Compound  Symmetry  System  Method  Remark  Result
Fe2Sc3B3O12  Ia-3d  -  r²SCAN+U  -  shear modulus 118 GPa; Young's modulus 302 GPa
InAl2N3  I-4m2  -4.5% biaxial strain in the (001) plane, other dimensions held  DFT (PBEsol)  -  mean distance to the nearest neighbour 1.887 Å; shortest distance from N to its first shell of neighbours 1.847 Å; longest distance from N to its first shell of neighbours 2.075 Å
intermetallic RhAgCu$_{2}$  P3m1, #156  -  DFT (PBEsol)  -  elastic Debye temperature 339.4 K
ErPO4  Cmcm  -  r2SCAN meta-GGA  4f moments left out  net magnetic moment 0.00 μB/atom
cubic perovskite YRh$_{3}$B  -  -  DFT (PBEsol)  -  density of states within about 0.2 eV of the Fermi level 0.684 states/eV per atom; shear modulus (Hill average) 97.00 GPa; Young's modulus (Hill average) 251.0 GPa; elastic constant C11 384.1 GPa; elastic constant C12 112.2 GPa; elastic constant C44 77.17 GPa
gadolinium ruthenium boride (GdRuB$_{4}$)  Cmmm, #65  -  r2SCAN meta-GGA  -  shear modulus 189.5 GPa; Young's modulus 444 GPa
lanthanum oxyiodide  P4/nmm, #129  -  r²SCAN+D3  -  net magnetic moment 0.00 μB/atom
ThFe3Ni2  P6/mmm  double counting: fixed, kelvin: 600  PBEsol+DMFT at 600 K with a fixed double counting  -  magnetic ions' share of the states at the poorer edge of the gap by DMFT, taken as 0 if there is no gap or a wide band sets it 0.0 %
rubidium manganese fluoride (Rb$_{7}$Mn$_{8}$F$_{23}$)  Amm2, #38  -  r²SCAN+U  -  largest atomic moment 4.24 μB; magnetisation 0.00 T; lead of parallel spins over the best other order -26 meV per magnetic atom
LiCu2SbS4  I-42m  -  HSE06 hybrid DFT  -  net magnetic moment 0.00 μB/atom
WMoCV  P3m1  -  DFT (PBEsol)  -  density of states within about 0.2 eV of the Fermi level 0.969 states/eV per atom; mean Fermi velocity 2.689 10⁵ m/s; Drude plasma energy (mean over directions) 4.583 eV; Drude plasma energy (in the basal plane) 5.465 eV; Drude plasma energy (along c) 1.809 eV; resistivity times mean free path, ρλ (mean over directions) 8.488 10⁻¹⁶ Ω m²
intermetallic Mg$_{2}$Pt$_{2}$Al  I4/mmm, #139  wavelength: 633, thickness: 10  r²SCAN, from the optical spectrum  -  plasma energy of the free electrons 6.67 eV
Cr2P2O7  C2/m  -  r²SCAN+U+rVV10  -  largest atomic moment 3.12 μB; magnetisation 0.00 T; lead of parallel spins over the best other order -7 meV per magnetic atom
copper sulfide (Cu$_{3}$S$_{2}$)  Pn$\bar{3}$m, #224  -  r2SCAN meta-GGA  -  formation energy -0.19 eV/atom
ordered Cd$_{0.5}$Zn$_{0.5}$S  P$\bar{4}$m2, #115  -  HSE06 hybrid DFT  -  calculated least direct gap 2.59 eV
sodium hexafluoroyttrate  P2$_{1}$, #4  -  r2SCAN meta-GGA  -  formation energy -3.52 eV/atom
ordered Sc$_{0.25}$Ga$_{0.5}$Al$_{0.25}$N  P$\bar{4}$m2, #115  -  DFT (PBEsol)  -  density 4.694 g/cm³; mean distance to the nearest neighbour 1.955 Å; lattice constant a 3.224 Å; lattice constant c 9.101 Å; mean distance from the Sc site to its 4 nearest neighbours 2.062 Å
intermetallic YZnSn  P6$_{3}$mc, #186  lattice parameters set to YAuSn values  DFT-LDA  -  density of states within about 0.2 eV of the Fermi level 0.488 states/eV per atom
cesium zinc arsenide (CsZnAs)  P6$_{3}$/mmc, #194  -  r²SCAN+rVV10  -  calculated Kane energy of the transition across the least direct gap 6.58 eV
sodium bismuth telluride (NaBiTe$_{2}$)  R$\bar{3}$m, #166  -  PBEsol, at 300 K with vibrations  -  volume at 300 K with vibrations by PBEsol 32.63 Å³ per atom
indium aluminum phosphide (InAl$_{2}$P$_{3}$)  P3m1, #156  -  GW (G₀W₀@LDA)  -  calculated smallest direct gap 2.558 eV
intermetallic TiTaNbAl$_{5}$  P4/mmm, #123  -  PET-OMAD-S (machine-learned potential)  -  lowest optical phonon at the zone centre (negative if imaginary) 131.7 cm⁻¹
TiCo4P  R3m  -  DFT (PBE)  -  density 7.59 g/cm³; energy above competing phases 164 meV/atom; cohesive energy 5.22 eV/atom; states at Fermi level 1.33 per eV per atom
Au3In5Sn3Sb  Amm2  -  MACE-MPA-0 (machine-learned potential)  -  lowest optical phonon at the zone centre (negative if imaginary) 17.78 cm⁻¹